Calculated properties

antiperovskite Mg3BiN, at 600 K | r2SCAN | median free path (heat carriers) 12 nm | median speed (heat carriers) 2.8 km/s | median lifetime (heat carriers) 5.0 ps
HoIrGe2 (Immm), at 600 K | r2SCAN | median free path (heat carriers) 26 nm | median speed (heat carriers) 2.1 km/s | median lifetime (heat carriers) 11 ps
Cu2ZnHfS4 (#121), at 300 K | r2SCAN | median free path (heat carriers) 52 nm | median speed (heat carriers) 1.9 km/s | median lifetime (heat carriers) 27 ps
CuF3 (#182), at 300 K | r2SCAN | median free path (heat carriers) 41 nm | median speed (heat carriers) 3.0 km/s | median lifetime (heat carriers) 12 ps
Ba3Zn2P4 (#12), at 600 K | r²SCAN+rVV10 | median free path (heat carriers) 16 nm | median speed (heat carriers) 2.3 km/s | median lifetime (heat carriers) 6.2 ps
BaPtF (#166), at 600 K | r2SCAN | median free path (heat carriers) 17 nm | median speed (heat carriers) 1.8 km/s | median lifetime (heat carriers) 10 ps
Tl2Te3O7 (#2), at 300 K | r2SCAN | median free path (heat carriers) 1.5 nm | median speed (heat carriers) 1.2 km/s | median lifetime (heat carriers) 2.1 ps
AgHgCl4 (#14), at 300 K | r²SCAN+rVV10 | median free path (heat carriers) 6.5 nm | median speed (heat carriers) 1.4 km/s | median lifetime (heat carriers) 4.3 ps
InCl3 (#12), at 300 K | r²SCAN+rVV10 | median free path (heat carriers) 24 nm | median speed (heat carriers) 1.8 km/s | median lifetime (heat carriers) 12 ps
BaYbSi4N7 (P63mc), at 300 K | r2SCAN | median free path (heat carriers) 160 nm | median speed (heat carriers) 3.9 km/s | median lifetime (heat carriers) 31 ps
Rb2TiO3 (#64), at 300 K | r2SCAN | median free path (heat carriers) 6.3 nm | median speed (heat carriers) 2.1 km/s | median lifetime (heat carriers) 3.1 ps
2H-CuInO2, at 300 K | r2SCAN | median free path (heat carriers) 170 nm | median speed (heat carriers) 2.8 km/s | median lifetime (heat carriers) 51 ps
kotoite-type Co3(BO3)2, at 300 K | r²SCAN+U | median free path (heat carriers) 28 nm | median speed (heat carriers) 3.5 km/s | median lifetime (heat carriers) 7.1 ps
ScPSe4 (#12), at 300 K | r²SCAN+rVV10 | median free path (heat carriers) 17 nm | median speed (heat carriers) 1.5 km/s | median lifetime (heat carriers) 11 ps
VSe4 (#15), at 300 K | r²SCAN+rVV10 | median free path (heat carriers) 32 nm | median speed (heat carriers) 2.1 km/s | median lifetime (heat carriers) 14 ps
CsTmS2 (#166), at 600 K | r²SCAN+rVV10 | median free path (heat carriers) 13 nm | median speed (heat carriers) 2.0 km/s | median lifetime (heat carriers) 5.8 ps
ZrFeIrAl (#216), at 300 K | r2SCAN | median free path (heat carriers) 54 nm | median speed (heat carriers) 2.9 km/s | median lifetime (heat carriers) 19 ps
Sr2ZnGe2OS6 (#113), at 300 K | r2SCAN | median free path (heat carriers) 46 nm | median speed (heat carriers) 2.4 km/s | median lifetime (heat carriers) 16 ps
LiNb3O8 (#15), at 300 K | r2SCAN | median free path (heat carriers) 17 nm | median speed (heat carriers) 3.0 km/s | median lifetime (heat carriers) 4.7 ps
Ti3O (P312), at 600 K | r2SCAN | median free path (heat carriers) 23 nm | median speed (heat carriers) 4.0 km/s | median lifetime (heat carriers) 5.3 ps
Zn2CoWO6 (#146), at 300 K | r²SCAN+U | median free path (heat carriers) 9.7 nm | median speed (heat carriers) 2.5 km/s | median lifetime (heat carriers) 3.8 ps
Cd2TeS (#160), at 300 K | r²SCAN+rVV10 | median free path (heat carriers) 56 nm | median speed (heat carriers) 1.6 km/s | median lifetime (heat carriers) 32 ps
CdBeS2 (#122), at 300 K | r2SCAN | median free path (heat carriers) 210 nm | median speed (heat carriers) 2.7 km/s | median lifetime (heat carriers) 66 ps
CdGa4Sb4S (R3m), at 600 K | r²SCAN+rVV10 | median free path (heat carriers) 62 nm | median speed (heat carriers) 2.1 km/s | median lifetime (heat carriers) 32 ps
Zn3Al2S6 (R3), at 300 K | r2SCAN | median free path (heat carriers) 240 nm | median speed (heat carriers) 2.8 km/s | median lifetime (heat carriers) 65 ps
BiP3O9 (#14), at 600 K | r2SCAN | median free path (heat carriers) 6.1 nm | median speed (heat carriers) 2.0 km/s
AlVO3 (#11), at 600 K | r²SCAN+U | median free path (heat carriers) 21 nm | median speed (heat carriers) 4.3 km/s | median lifetime (heat carriers) 4.4 ps
AuAsSe (Pca21), at 600 K | r²SCAN+rVV10 | median free path (heat carriers) 30 nm | median speed (heat carriers) 1.8 km/s | median lifetime (heat carriers) 16 ps